| compound | space group | case | theory | remark | result |
|---|---|---|---|---|---|
| P-3m1 TiSe2(0001) on Pmn21 AgCd2GaS4(110) | - | - | r2SCAN+rVV10 | this method failed a lab check: work of separation | work per unit area to separate the interface into two free surfaces 0.24 J m⁻² |
| monoclinic I6 Sn1 Sr2 | C2/m, monoclinic | +3% (001) biaxial strain | HSE06+D3(BJ) | - | lowest Γ-point phonon frequency excluding acoustic modes (imaginary reported as negative) 16.39 1/cm |
| orthorhombic Cl1 N1 Si1 | Pca2₁, orthorhombic | - | r2SCAN+rVV10 | - | bulk-to-shear modulus ratio 1.28; compressional wave velocity 5.64 km s⁻¹; v_t 3.49 km s⁻¹; average sound velocity 3.85 km s⁻¹; Θ_D 443 K; minimum lattice contribution to the thermal conductivity 1.0 W m-1 K-1 |
| monoclinic S1 Se2 Te1 Zr8 | Cm, monoclinic | superlattice with 1/1 periodicity | DFT (PBEsol) | - | N(E) within ~0.4 eV of E_F 0.581 states/eV per atom |